- monoclinic dititanium trioxide (Ti2O3) (#12): PBEsol+DMFT γ_el 7.730 mJ/(mol K²)
- tetragonal ordered MgW₀.₅Mo₀.₅ (#99): PBEsol+DMFT γ_el 4.042 mJ/(mol K²)
- monoclinic CS₂Te₃Y₆ (#12): DFT (r2SCAN) convex hull distance ΔE_hull 16 meV atom⁻¹, cohesive energy 5.43 eV per atom, DOS at the Fermi level 0.40 per eV per atom, unrenormalized Sommerfeld coefficient γ_0 11.3 mJ/(mol K²), ρ 5.67 g/cm³, SOC-corrected formation energy -1.672 eV per atom
- tetragonal Cr-Mn-Pt compound CrMn₂Pt₉ (#123): DFT (r2SCAN) convex hull distance ΔE_hull 3 meV atom⁻¹, cohesive energy 5.54 eV per atom, DOS at the Fermi level 0.93 per eV per atom, unrenormalized Sommerfeld coefficient γ_0 26.4 mJ/(mol K²), ρ 17.84 g/cm³, SOC-corrected formation energy -0.432 eV per atom
- monoclinic rubidium cerium hafnium selenide Rb₃Ce₂HfSe₆ (#12): r²SCAN+rVV10 convex hull distance ΔE_hull 49 meV atom⁻¹, cohesive energy 4.64 eV per atom, DOS at the Fermi level 0.51 per eV per atom, unrenormalized Sommerfeld coefficient γ_0 14.4 mJ/(mol K²), ρ 5.39 g/cm³, SOC-corrected formation energy -1.799 eV per atom
- tetragonal GeHfSe (#129): DFT (r2SCAN) constant-volume heat capacity (Cv, 50 K) 20.1 J/(mol K), constant-volume heat capacity (Cv, 100 K) 49.2 J/(mol K), constant-volume heat capacity (Cv, 200 K) 66.9 J/(mol K), constant-volume heat capacity (Cv, 298 K) 71.1 J/(mol K), constant-volume heat capacity (Cv, 600 K) 73.8 J/(mol K), constant-volume heat capacity (Cv, 1000 K) 74.4 J/(mol K)
- trigonal niobium hemicarbide (#164): r²SCAN with the coupling to phonons r2SCAN Sommerfeld coefficient 2.06 mJ/(mol K²); vs experiment: NbC0.5 (alloy, orthorhombic): Sommerfeld coefficient = 0.839 mJ/(mol K²)
- monoclinic Rh-Pt-Sn compound Rh₄Pt₃Sn (#12): DFT (r2SCAN) convex hull distance ΔE_hull 69 meV atom⁻¹, cohesive energy 5.39 eV per atom, DOS at the Fermi level 1.44 per eV per atom, unrenormalized Sommerfeld coefficient γ_0 27.20 mJ/(mol K²), ρ 15.44 g/cm³, SOC-corrected formation energy -0.142 eV per atom
- rhombohedral V-Al compound V₇Al (#166): DFT (r2SCAN) convex hull distance ΔE_hull 58 meV atom⁻¹, cohesive energy 4.62 eV per atom, DOS at the Fermi level 1.19 per eV per atom, unrenormalized Sommerfeld coefficient γ_0 22.40 mJ/(mol K²), ρ 5.84 g/cm³
- trigonal Ca-Mg-Zn compound CaMg₃Zn₈ (#156): DFT (r2SCAN) convex hull distance ΔE_hull 20 meV atom⁻¹, cohesive energy 1.78 eV per atom, DOS at the Fermi level 0.28 per eV per atom, unrenormalized Sommerfeld coefficient γ_0 7.9 mJ/(mol K²), ρ 5.21 g/cm³
- trigonal hafnium vanadium tin sulfide HfVSn₃S₁₀ (#156): PBEsol+DMFT γ_el 58.02 mJ/(mol K²)
- tetragonal B₂Mn₅Si (#140): PBEsol+DMFT γ_el 63.088 mJ/(mol K²)